First-principles data

Co7Mn in P-6m2; PBEsol+DMFT; electronic specific heat coefficient Cel/T 86.00 mJ/(mol K²)
As3P2SeY6 in C2/m; DFT (r2SCAN); energy above hull (E_hull) 9 meV atom⁻¹; E_coh 5.47 eV/atom; D(EF) 0.16 per eV per atom; unrenormalized Sommerfeld coefficient γ0 4.6 mJ/(mol K²); theoretical density 5.20 g/cc
LaNi in R-3m; PBEsol+DMFT; electronic specific heat coefficient Cel/T 6.470 mJ/(mol K²); vs lab value: LaNi (Cmcm): Sommerfeld coefficient 5 mJ/(mol K²)
Au2Ca8Pd3 in Cmmm; DFT (r2SCAN); energy above hull (E_hull) 51 meV atom⁻¹; E_coh 3.36 eV/atom; D(EF) 0.39 per eV per atom; unrenormalized Sommerfeld coefficient γ0 12.0 mJ/(mol K²); theoretical density 4.81 g/cc; spin-orbit-corrected formation energy per atom -0.608 eV/atom
Ni50Ti28B22 glass; DFT (r2SCAN) (remark: a learned potential made the glass); total DOS at the Fermi level 0.63 per eV per atom; bare linear-in-T coefficient of the electronic specific heat 1.8 ×10⁻⁴ k_B/K per atom
Al5Ru6Zn in Immm; DFT (r2SCAN); energy above hull (E_hull) 46 meV atom⁻¹; E_coh 5.33 eV/atom; D(EF) 0.87 per eV per atom; unrenormalized Sommerfeld coefficient γ0 24.6 mJ/(mol K²); theoretical density 8.41 g/cc
Ba2Si3Zn5 in P4mm; DFT (r2SCAN); energy above hull (E_hull) 31 meV atom⁻¹; E_coh 2.87 eV/atom; D(EF) 0.26 per eV per atom; unrenormalized Sommerfeld coefficient γ0 6.1 mJ/(mol K²); theoretical density 5.50 g/cc
Rb3KLi2Fe2F12 in Pn-3m; r²SCAN, quasi-harmonic to first order, at constant pressure, with the electrons' part, if any; CP (r²SCAN, T = 300 K) 474 J/(mol K)
Ca2Pt4Ge3Bi in P-4m2; DFT (r2SCAN); energy above hull (E_hull) 88 meV atom⁻¹; E_coh 4.79 eV/atom; D(EF) 0.45 per eV per atom; unrenormalized Sommerfeld coefficient γ0 10.5 mJ/(mol K²); theoretical density 10.55 g/cc; spin-orbit-corrected formation energy per atom -0.671 eV/atom
CuMn4Pd5 in Pmmm; DFT (r2SCAN); energy above hull (E_hull) 0.0 meV atom⁻¹; E_coh 4.21 eV/atom; D(EF) 0.17 per eV per atom; unrenormalized Sommerfeld coefficient γ0 4.0 mJ/(mol K²); theoretical density 9.38 g/cc
BaIn2Mg3 in P6_3/mmc; DFT (r2SCAN); energy above hull (E_hull) 54 meV atom⁻¹; E_coh 2.29 eV/atom; D(EF) 0.50 per eV per atom; unrenormalized Sommerfeld coefficient γ0 7.02 mJ/(mol K²); theoretical density 4.21 g/cc
C3NbTaV in C2; PBEsol+DMFT; electronic specific heat coefficient Cel/T 7.104 mJ/(mol K²)
NiBi2 with Pb on 6 of 16 Bi sites; DFT (r2SCAN); volume change relative to the constituent elements -10.11 %; formation enthalpy 0.0280 eV/atom; energy relative to competing phases 0.0280 eV/atom
FO12Se4Y3 in P6_3; DFT (r2SCAN); molar heat capacity at constant volume at 50 K 80 J/(mol K); molar heat capacity at constant volume at 100 K 186 J/(mol K); molar heat capacity at constant volume at 200 K 316 J/(mol K); molar heat capacity at constant volume at 298 K 384 J/(mol K); molar heat capacity at constant volume at 600 K 460 J/(mol K); molar heat capacity at constant volume at 1000 K 484 J/(mol K)
YCuZn4 in P-6m2, element: Zn; r²SCAN, harmonic; ω_upper/ω_lower of the lowest phonon gap (r2SCAN, 1 if none) 1; zero-point energy (r2SCAN) 26.7 meV atom⁻¹; harmonic vibrational entropy at 298 K from r2SCAN 218.4 J/(mol K); average vibrational frequency of Zn (r2SCAN) 149 1/cm; mean force constant of Zn (r2SCAN) 97 N/m; RMS displacement of Zn along one axis at 0 K (r2SCAN) 0.0451 Å
Hf3Fe8Ga in R3m; DFT (r2SCAN); energy above hull (E_hull) 37 meV atom⁻¹; E_coh 5.14 eV/atom; D(EF) 0.52 per eV per atom; unrenormalized Sommerfeld coefficient γ0 14.6 mJ/(mol K²); theoretical density 10.4 g/cc; spin-orbit-corrected formation energy per atom -0.203 eV/atom